Simulation summary

formula & symmetry & theory & result & observed \\
\hline
Ni6BP2 & P-62m & r2SCAN & energy above the convex hull 0.0 meV/atom; crystal binding energy relative to isolated atoms 5.01 eV per atom; density of states at the Fermi energy 0.22 per eV per atom; Sommerfeld constant without mass enhancement 4.59 mJ/(mol K²); ρ_calc 7.86 g/cm3 & - \\
Ag2Au3 & P4/m, #83 & r2SCAN & energy above the convex hull 0.0 meV/atom; crystal binding energy relative to isolated atoms 3.27 eV per atom; density of states at the Fermi energy 0.25 per eV per atom; Sommerfeld constant without mass enhancement 3.00 mJ/(mol K²); ρ_calc 15.41 g/cm3; formation energy with SOC -0.069 eV per atom & - \\
La4SbTeSe2 & Imma, #74 & r2SCAN+rVV10 & energy above the convex hull 16 meV/atom; crystal binding energy relative to isolated atoms 5.44 eV per atom; density of states at the Fermi energy 0.50 per eV per atom; Sommerfeld constant without mass enhancement 9.44 mJ/(mol K²); ρ_calc 6.43 g/cm3; formation energy with SOC -1.982 eV per atom & - \\
MnNiRh4Ga2 & P4/mmm & r2SCAN & energy above the convex hull 0.0 meV/atom; crystal binding energy relative to isolated atoms 4.97 eV per atom; density of states at the Fermi energy 0.28 per eV per atom; Sommerfeld constant without mass enhancement 5.28 mJ/(mol K²); ρ_calc 10.35 g/cm3 & - \\
Hf3Zr3MnSb2 & P-62m, #189 & r2SCAN & energy above the convex hull 84 meV/atom; crystal binding energy relative to isolated atoms 5.39 eV per atom; density of states at the Fermi energy 0.50 per eV per atom; Sommerfeld constant without mass enhancement 10.53 mJ/(mol K²); ρ_calc 9.59 g/cm3; formation energy with SOC -0.446 eV per atom & - \\
Ca4PdAu & P4/mmm, #123 & r2SCAN & energy above the convex hull 55 meV/atom; crystal binding energy relative to isolated atoms 3.18 eV per atom; density of states at the Fermi energy 0.42 per eV per atom; Sommerfeld constant without mass enhancement 5.88 mJ/(mol K²); ρ_calc 4.29 g/cm3; formation energy with SOC -0.550 eV per atom & - \\
ScNi6Si6 & P6/mmm, #191 & r2SCAN & energy above the convex hull 56 meV/atom; crystal binding energy relative to isolated atoms 5.16 eV per atom; density of states at the Fermi energy 0.30 per eV per atom; Sommerfeld constant without mass enhancement 9.1 mJ/(mol K²); ρ_calc 6.00 g/cm3 & - \\
YMg2Au4Sn & R-3m & r2SCAN & energy above the convex hull 128 meV/atom; crystal binding energy relative to isolated atoms 3.63 eV per atom; density of states at the Fermi energy 0.34 per eV per atom; Sommerfeld constant without mass enhancement 6.40 mJ/(mol K²); ρ_calc 10.65 g/cm3; formation energy with SOC -0.572 eV per atom & - \\
Ti8Ni3Ru & P4/mmm, #123 & r2SCAN & energy above the convex hull 10 meV/atom; crystal binding energy relative to isolated atoms 5.15 eV per atom; density of states at the Fermi energy 0.74 per eV per atom; Sommerfeld constant without mass enhancement 20.8 mJ/(mol K²); ρ_calc 6.24 g/cm3 & - \\
Sc2Ni3Cu & P6_3/mmc, #194 & r2SCAN & energy above the convex hull 0.0 meV/atom; crystal binding energy relative to isolated atoms 4.75 eV per atom; density of states at the Fermi energy 0.51 per eV per atom; Sommerfeld constant without mass enhancement 7.20 mJ/(mol K²); ρ_calc 6.66 g/cm3 & - \\
RuPdAs & F-43m & r2SCAN & energy above the convex hull 85 meV/atom; crystal binding energy relative to isolated atoms 4.65 eV per atom; density of states at the Fermi energy 0.43 per eV per atom; Sommerfeld constant without mass enhancement 3.03 mJ/(mol K²); ρ_calc 9.89 g/cm3 & - \\
LaY3Rh4 & R-3m, #166 & r2SCAN & energy above the convex hull 60 meV/atom; crystal binding energy relative to isolated atoms 5.56 eV per atom; density of states at the Fermi energy 0.62 per eV per atom; Sommerfeld constant without mass enhancement 11.60 mJ/(mol K²); ρ_calc 8.19 g/cm3 & - \\
Y4GaAlO & Cmcm, #63 & r2SCAN & energy above the convex hull 79 meV/atom; crystal binding energy relative to isolated atoms 4.90 eV per atom; density of states at the Fermi energy 0.29 per eV per atom; Sommerfeld constant without mass enhancement 4.83 mJ/(mol K²); ρ_calc 4.71 g/cm3 & - \\
beta-PaH3 & Pm-3n & r2SCAN & energy above the convex hull 0.0 meV/atom; crystal binding energy relative to isolated atoms 3.76 eV per atom; density of states at the Fermi energy 0.78 per eV per atom; Sommerfeld constant without mass enhancement 7.32 mJ/(mol K²); ρ_calc 10.29 g/cm3; formation energy with SOC -0.416 eV per atom & PaH3 (β (β-W type), Pm-3n): density = 10.58 g/cm³ \\
La2Pt4In3Sn & P-4m2, #115 & r2SCAN & energy above the convex hull 51 meV/atom; crystal binding energy relative to isolated atoms 5.00 eV per atom; density of states at the Fermi energy 0.55 per eV per atom; Sommerfeld constant without mass enhancement 13.0 mJ/(mol K²); ρ_calc 11.01 g/cm3; formation energy with SOC -0.875 eV per atom & - \\
MgZrAu2 & P4/mmm, #123 & r2SCAN & energy above the convex hull 50 meV/atom; crystal binding energy relative to isolated atoms 4.16 eV per atom; density of states at the Fermi energy 0.48 per eV per atom; Sommerfeld constant without mass enhancement 4.48 mJ/(mol K²); ρ_calc 11.35 g/cm3; formation energy with SOC -0.616 eV per atom & - \\